Calculated properties

Compound & Symmetry & Functional & Lowest zone-center optical phonon frequency (negative if imaginary) [1/cm] \\
\hline
GeK₂MoN₄ & I4̄ & MACE-MPA-0 (machine-learned potential) & 63.39 \\